## Ba$_{3}$Pd$_{2}$P$_{2}$ (Immm, No. 71)
r²SCAN+rVV10 results
formation energy relative to the convex hull: 52 meV per atom
cohesive energy: 4.25 eV atom⁻¹
density of states at the Fermi level: 0.31 per eV per atom
unenhanced Sommerfeld coefficient γ: 5.11 mJ/(mol K²)
density: 5.95 g/cm³

## SrMnP$_{2}$O$_{7}$ (strontium manganese diphosphate) (P2$_{1}$/c, No. 14)
r²SCAN+U results
isochoric molar heat capacity at 50 K: 34 J/(mol K)
isochoric molar heat capacity at 100 K: 85 J/(mol K)
isochoric molar heat capacity at 200 K: 146 J/(mol K)
isochoric molar heat capacity at 298 K: 184 J/(mol K)
isochoric molar heat capacity at 600 K: 239 J/(mol K)
isochoric molar heat capacity at 1000 K: 260 J/(mol K)

## RuPdP (F-43m, No. 216)
PBEsol+DMFT results
coefficient of the T-linear term in the electronic heat capacity: 3.210 mJ/(mol K²)

## Mn3Rh3Pt2 (Cmmm)
r2SCAN results
formation energy relative to the convex hull: 49 meV per atom
cohesive energy: 5.12 eV atom⁻¹
density of states at the Fermi level: 0.71 per eV per atom
unenhanced Sommerfeld coefficient γ: 13.36 mJ/(mol K²)
density: 12.63 g/cm³
spin-orbit-corrected formation energy per atom: -0.441 eV atom⁻¹

## a-S$_{53}$Si$_{20}$Te$_{27}$
r²SCAN+rVV10 results
remark: a learned potential made the glass
vibrational entropy at 300 K: 4.05 k_B per atom
zero-point energy: 43.3 meV per atom

## BaAg3Al5 (Cmcm)
r2SCAN results
formation energy relative to the convex hull: 14 meV per atom
cohesive energy: 3.37 eV atom⁻¹
density of states at the Fermi level: 0.32 per eV per atom
unenhanced Sommerfeld coefficient γ: 6.75 mJ/(mol K²)
density: 5.26 g/cm³

## TiAu$_{2}$(101) slab (I4/mmm, No. 139), t$_{film}$ = 9.5 Å
PBEsol+DMFT results
coefficient of the T-linear term in the electronic heat capacity: 20.601 mJ/(mol K²)

## NbSnS$_{2}$Se$_{2}$ (P-3m1, No. 164)
PBEsol+DMFT results
coefficient of the T-linear term in the electronic heat capacity: 7.314 mJ/(mol K²)

## Pd$_{5}$Cu$_{2}$Au$_{5}$ (C2/m, No. 12)
r2SCAN results
formation energy relative to the convex hull: 17 meV per atom
cohesive energy: 3.90 eV atom⁻¹
density of states at the Fermi level: 0.41 per eV per atom
unenhanced Sommerfeld coefficient γ: 11.6 mJ/(mol K²)
density: 14.73 g/cm³
spin-orbit-corrected formation energy per atom: -0.121 eV atom⁻¹

## YFeGe$_{2}$ (P2$_{1}$/m, No. 11)
r2SCAN results
formation energy relative to the convex hull: 81 meV per atom
cohesive energy: 4.61 eV atom⁻¹
density of states at the Fermi level: 0.49 per eV per atom
unenhanced Sommerfeld coefficient γ: 4.60 mJ/(mol K²)
density: 6.59 g/cm³

## Sr$_{3}$Sc$_{2}$HfAs$_{6}$ (C2/m, No. 12)
r²SCAN+rVV10 results
formation energy relative to the convex hull: 84 meV per atom
cohesive energy: 4.61 eV atom⁻¹
density of states at the Fermi level: 0.40 per eV per atom
unenhanced Sommerfeld coefficient γ: 11.4 mJ/(mol K²)
density: 5.47 g/cm³
spin-orbit-corrected formation energy per atom: -1.334 eV atom⁻¹

## Bi$_{3}$InS$_{6}$ (Cmc2$_{1}$, No. 36)
r²SCAN+rVV10 results
isochoric molar heat capacity at 50 K: 93 J/(mol K)
isochoric molar heat capacity at 100 K: 164 J/(mol K)
isochoric molar heat capacity at 200 K: 219 J/(mol K)
isochoric molar heat capacity at 298 K: 234 J/(mol K)
isochoric molar heat capacity at 600 K: 246 J/(mol K)
isochoric molar heat capacity at 1000 K: 248 J/(mol K)